KGeVSe3 in P21/m; r2SCAN+rVV10; energy above the convex hull: 31 meV atom⁻¹; cohesive energy per atom: 3.91 eV per atom; crystallographic density D$_{x}$: 4.43 g cm⁻³
K2AuH5 in I4mm; r²SCAN; formation energy: -0.22 eV per atom